Calculated properties

| formula | symmetry | method | cell volume (Z = 4) [Å³] |
|---|---|---|---|
| Al$_2$Li$_2$SiO$_6$ | No. 9 | DFT-HSE06 | 467.3 |